DFT results

- monolayer MgBr2 stacked on monolayer GaGeTe: r2SCAN+rVV10 Eb 10.2 meV/Å^2, van der Waals gap 3.71 Å, interfacial dipole step ΔV -0.0788 eV
- CH on arsenene: r2SCAN+rVV10 Eb 12.1 meV/Å^2, van der Waals gap 2.93 Å, interfacial dipole step ΔV -0.114 eV
- MgAl2S4 on In2Se3-oct: r2SCAN+rVV10 (remark: unreliable, as it has next to no gap) Eb 12.2 meV/Å^2, van der Waals gap 3.57 Å, interfacial dipole step ΔV -0.484 eV
- monolayer Mo0.25W0.75Se2 stacked on monolayer WS2: r2SCAN+rVV10 Eb 17.68 meV/Å^2, van der Waals gap 3.455 Å, interfacial dipole step ΔV -0.025 eV
- monolayer YOI stacked on monolayer SnS: r2SCAN+rVV10 Eb 13.2 meV/Å^2, van der Waals gap 3.66 Å, interfacial dipole step ΔV -0.155 eV